First-principles data

CdI2-type silicon(IV) sulfide
functional: r2SCAN+rVV10
κ_L along the highest-κ direction at 300 K (r2SCAN, BTE): 35.53 W/(m K)